Simulation summary

crystal	space group	system	method	remark	result
CaO(100) [Fm-3m] on MgSe2(100) [Pa-3]	-	-	r²SCAN+rVV10 with HSE06 band edges	-	valence offset (film less substrate) 0.77 eV; conduction offset (film less substrate) 3.41 eV
ditungsten boride (W2B)	I4/mcm, no. 140	+3% uniaxial strain along [100]	HSE	without LO-TO splitting	top optical phonon 595 cm⁻¹
LaNiSn2Ge	I4mm, no. 107	-	MACE-MPA-0 (machine-learned potential)	-	lowest optical phonon at the zone centre (negative if imaginary) 56.14 cm⁻¹
KEu(SO4)2·H2O	P21/c	-	r²SCAN	-	net moment 0.40 μB per atom
silver copper sulfide (AgCuS)	Cmcm, no. 63	mobile holes (h⁺)	r²SCAN with spin–orbit coupling	The undoped crystal's own electrons and holes change the coefficient by 10 μV/K or more up to 10¹⁹ per cm³ at 600 K and up to 10²⁰ at 900 K, and the second set's often at heavier doping and lower temperature too. Those values, of which some even have their sign reversed, hang on the gap, and on giving electrons and holes the same relaxation time. r2SCAN usually makes a gap too narrow. HSE06 gives these bands a gap of 1.03 eV	Seebeck coefficient at 900 K (doping 1e+20 per cm³) 237 μV/K; Seebeck coefficient at 900 K (doping 1e+21 per cm³) 120 μV/K
Ca2VN3	C2/c, no. 15	-	r²SCAN	-	lowest optical phonon at the zone centre (negative if imaginary) -273.4 cm⁻¹
Ir2CuAl	P4/mmm, no. 123	-	AM05	-	density of states within about 0.2 eV of the Fermi level 0.943 states/eV per atom; mean Fermi velocity 3.066 10⁵ m/s
Ca3GeN3(0001) slab	R-3, no. 148	terminated by 3 Ca over GeN3	r²SCAN	-	surface energy 1.01 J/m²
Fm-3m LaMg3(111) on R-3 CaSnF6(01-12)	-	-	r²SCAN+rVV10	-	shortest distance across 1.91 Å; interface dipole -1.87 eV
gamma-germanium(IV) nitride	-	V(N) defect, in equilibrium with the phases into which the crystal would decompose	r²SCAN with HSE06 band edges	-	formation energy with Fermi level in mid gap 1.80 eV
CaLaAl	R-3m, no. 166	-	r²SCAN	-	states at the Fermi level per eV per atom of its element (Ca 3d) 0.13; states at the Fermi level per eV per atom of its element (La 5d) 0.20; states at the Fermi level per eV per atom of its element (La 4f) 0.009; states at the Fermi level per eV per atom of its element (Al 3p) 0.037
Sn23.6In7.8Ga3.9O64.7 glass	-	-	r²SCAN with HSE06's shift	a learned potential made the glass	refractive index at 633 nm 2.091
CaLaBiO	P4/nmm, no. 129	-	r²SCAN+rVV10	-	colour CIELAB (L*) 65; colour CIELAB (a*) 0.00; colour CIELAB (b*) -9; colour CIELAB (C*) 9
manganic sulfate (Mn2(SO4)3)	R-3, no. 148	-	r²SCAN+U	-	largest spin moment within a sphere 4.24 μB
Rh4Cu2B3	Amm2	-	r²SCAN	-	reflectance (450 nm) 48 %; reflectance (550 nm) 52 %; reflectance (633 nm) 53 %; reflectance (650 nm) 54 %
Ag3WO3F3	R3	-	r²SCAN shifted to the HSE06 gap	-	refractive index at long wavelengths 1.98; electronic permittivity 3.91; refractive index at 589 nm 2.03; birefringence at long wavelengths 0.166; birefringence at 589 nm 0.194; Abbe number 23
zinc tantalate (ZnTa2O6)	P42/mnm, no. 136	-	r²SCAN	-	mean phonon frequency (Zn) 159 cm-1; mean phonon frequency (Ta) 166 cm-1; mean phonon frequency (O) 451 cm-1
SrCaSn(001) [Pnma]/CdSe(0001)B [P63mc], fit 2	-	-	r²SCAN+rVV10	-	work of separation 1.33 J/m²; shortest distance across 2.88 Å; interface dipole -1.23 eV
KMnSe2	I-4m2	-	HSE	doubtful: it relaxed to a cell whose proportions differ from the given one's by over 8%	lowest optical phonon at the zone centre (negative if imaginary) 66.05 cm⁻¹
NaNiPO4	Fdd2	-	HSE	-	volume 10.9 Å³ per atom
scheelite-type lutetium orthovanadate	I41/a, no. 88	F(O) defect	HSE	-	transition level above valence band (+1/0) 2.40 eV; transition level below conduction band (+1/0) 1.78 eV
YScO3	P63cm	O vacancy, site 6c at 0.36 0 0.44	r²SCAN with HSE06 band edges	further charges may be stable	transition level above valence band (+2/+1) 3.33 eV; transition level below conduction band (+2/+1) 1.54 eV; transition level above valence band (+1/0) 4.32 eV; transition level below conduction band (+1/0) 0.56 eV
Ag2ScInO4	P-3m1, no. 164	F(O) defect, site 2d at 1/3 2/3 0.08, in equilibrium with the phases into which the crystal would decompose	r²SCAN with HSE06 band edges	-	formation energy with Fermi level in mid gap 0.90 eV
Ru2Cu2Zn3Cd	Fmmm	-	vdW-DF3-opt1	-	density of states within about 0.2 eV of the Fermi level 0.426 states/eV per atom
MgGe2VO6	P21/c	-	r²SCAN+U shifted to the HSE06 gap	-	calculated onset above band gap 0.31 eV; onset of direct absorption at 10 per μm 5.39 eV; direct absorption at 589 nm 1.6 per μm; efficiency of an ideal solar cell 0.5 μm thick by direct absorption 22.2 %
Hf3IrHg2Al3	P-62m, no. 189	at 12 GPa	vdW-DF2	-	calculated band gap 0.00 eV
Ga22.1In10.9Zn8.8O58.2 glass	-	-	r²SCAN	a learned potential made the glass	static dielectric constant 13.227
ScMgZn2	Fm-3m, no. 225	-	r²SCAN	-	permittivity at 633 nm (ε1) -2.7; permittivity at 633 nm (ε2) 12
Ba2HfTiO6	P4mm, no. 99	-	r²SCAN	-	rms displacement along one axis at 298 K (Ba) 0.075 Å; rms displacement along one axis at 298 K (Hf) 0.053 Å; rms displacement along one axis at 298 K (Ti) 0.062 Å; rms displacement along one axis at 298 K (O) 0.082 Å
aluminium niobate (AlNbO4)	P2/c, no. 13	-	r²SCAN	-	bulk modulus 221 GPa
monolayer ZrS3 stacked on monolayer PtTeSe	-	-	HSE06 with r²SCAN's spin-orbit shift	-	calculated lower sheet's gap 1.131 eV; calculated upper sheet's gap 2.013 eV
Ta2MnCoIr2Zn2	P-4m2, no. 115	-	r²SCAN	-	field gradient Vzz (Zn) 0.19 ×10²¹ V/m²; quadrupole coupling size (Zn) 0.570 MHz; highest NQR line (Zn) 0.159 MHz